First-principles data

1. BaMg$_2$Sb$_2$ (P$\bar{3}$m1), under 3 GPa: DFT-PBEsol lowest optical phonon at the zone centre (negative if imaginary) 75.21 cm⁻¹, mean lattice thermal conductivity at 300 K 8.639 W/(m K), lattice thermal conductivity across the c axis at 300 K 8.687 W/(m K), lattice thermal conductivity along the c axis at 300 K 8.543 W/(m K), mean lattice thermal conductivity at 300 K with a single isotope of each element 8.819 W/(m K)
2. CaSn$_2$Sb$_2$ (P$\bar{3}$m1): PET-OMat-S (machine-learned potential) lowest optical phonon at the zone centre (negative if imaginary) 52.70 cm⁻¹
3. KNaTe (P4/nmm): DFT (LDA) lowest optical phonon at the zone centre (negative if imaginary) 60.41 cm⁻¹, mean electronic relative permittivity 4.471, long-wavelength refractive index (mean over directions) 2.115
4. SbAl$_3$As$_4$ (P$\bar{4}$3m): GFN1-xTB (tight binding) lowest optical phonon at the zone centre (negative if imaginary) -29.81 cm⁻¹
5. D022 TiAl$_3$, +0.75% (001) biaxial strain: DFT (LDA) lowest optical phonon at the zone centre (negative if imaginary) 202.5 cm⁻¹
6. B$_2$NP (P$\bar{4}$m2): GFN1-xTB (tight binding) lowest optical phonon at the zone centre (negative if imaginary) 232.3 cm⁻¹
7. ordered CdSe$_{0.5}$Te$_{0.5}$ (P3m1): DFT-PBE lowest optical phonon at the zone centre (negative if imaginary) 30.01 cm⁻¹
8. cubic double perovskite Ba$_2$MgWO$_6$: DFT-PBEsol lowest optical phonon at the zone centre (negative if imaginary) 117.5 cm⁻¹, mean lattice thermal conductivity at 300 K 6.220 W/(m K), mean lattice thermal conductivity at 300 K with a single isotope of each element 6.290 W/(m K)
9. WCo$_2$Al (P4/mmm): DFT-r2SCAN lowest optical phonon at the zone centre (negative if imaginary) 154.9 cm⁻¹
10. CrC$_2$ (P6$_2$22): DFT-PBEsol lowest optical phonon at the zone centre (negative if imaginary) -474.5 cm⁻¹
11. CsCl-type LiAg, +2% biaxial strain in (110), no Poisson relaxation: PET-OMat-S (machine-learned potential) lowest optical phonon at the zone centre (negative if imaginary) 277.7 cm⁻¹
12. B1 HfC, -3% uniaxial deformation along [001]: PET-OMAD-S (machine-learned potential) lowest optical phonon at the zone centre (negative if imaginary) 380.0 cm⁻¹